1. YScSn2 (space group Amm2): GGA-PBEsol density of states within about 0.2 eV of the Fermi level 0.581 states/eV per atom, mean Fermi velocity 4.300 10⁵ m/s, shear modulus (Hill average) 34.28 GPa, Young's modulus (Hill average) 89.05 GPa, Poisson's ratio (Hill average) 0.299, longitudinal speed of sound in a polycrystal 4.394 km/s
2. rhombohedral In4PAs3 (space group #166): MS0 density of states within about 0.2 eV of the Fermi level 0.540 states/eV per atom
3. orthorhombic W4NbC5 (space group #38): GGA-PBEsol density of states within about 0.2 eV of the Fermi level 0.335 states/eV per atom, shear modulus (Hill average) 248.2 GPa, Young's modulus (Hill average) 611.9 GPa, Poisson's ratio (Hill average) 0.233, longitudinal speed of sound in a polycrystal 7.112 km/s, transverse speed of sound in a polycrystal 4.198 km/s
4. Nb5Ga3, (101) slab, ~11 Å thick, outermost Nb replaced by Ta: HSE density of states within about 0.2 eV of the Fermi level 0.615 states/eV per atom
5. tetragonal Ti3RuAg4 (space group #123): r2SCAN+D3(BJ)-ATM density of states within about 0.2 eV of the Fermi level 0.659 states/eV per atom, spin polarisation near the Fermi level 9.45 %, largest spin moment on one atom 0.868 μB
6. TaNbMn2 (space group P4/mmm), on the lattice of HfNbMn2: r2SCAN+rVV10 density of states within about 0.2 eV of the Fermi level 0.265 states/eV per atom
7. monoclinic IrMn3Ag2 (space group #6), (001) in-plane biaxial strain of -1%: HSE density of states within about 0.2 eV of the Fermi level 0.386 states/eV per atom, spin polarisation near the Fermi level -16.14 %, largest spin moment on one atom 4.516 μB
8. rhombohedral RuTi2NbN4 (space group #160): TASK density of states within about 0.2 eV of the Fermi level 0.301 states/eV per atom
9. TaSnSe2 (space group P-6m2), (11-20) surface, 10.2 Å film: HSE (remark: doubtful) density of states within about 0.2 eV of the Fermi level 0.333 states/eV per atom
10. monoclinic HfZr3Ni2Ge2Si2 (space group #8), at 10 GPa: DFT-LDA density of states within about 0.2 eV of the Fermi level 0.560 states/eV per atom
11. tetragonal La3Mg4Lu (space group #123), (001) in-plane biaxial strain of +2.25%: r2SCAN+D4 density of states within about 0.2 eV of the Fermi level 1.093 states/eV per atom, energy relative to the unstrained cell 4.224 meV/atom, mean in-plane stress, positive in tension 0.873 GPa
12. tetragonal MoAg8 (space group #139): GGA-PBEsol density of states within about 0.2 eV of the Fermi level 0.600 states/eV per atom, spin polarisation near the Fermi level -12.55 %, shear modulus (Hill average) 30.16 GPa, Young's modulus (Hill average) 83.22 GPa, elastic constant C11 172.1 GPa, elastic constant C12 73.05 GPa
13. tetragonal CuTa2Sb3 (space group #115): HSE12+SOC density of states within about 0.2 eV of the Fermi level 0.377 states/eV per atom
14. hexagonal PtPd3 (space group #187): optB88-vdW density of states within about 0.2 eV of the Fermi level 2.276 states/eV per atom, mean Fermi velocity 2.395 10⁵ m/s
15. orthorhombic RhCu2Al4 (space group #65): sX-LDA density of states within about 0.2 eV of the Fermi level 0.212 states/eV per atom
16. orthorhombic Sc3Ga (space group #71): rMS-RPBEl density of states within about 0.2 eV of the Fermi level 0.896 states/eV per atom, mean Fermi velocity 2.762 10⁵ m/s, energy relative to the P63/mmc structure -31.39 meV/atom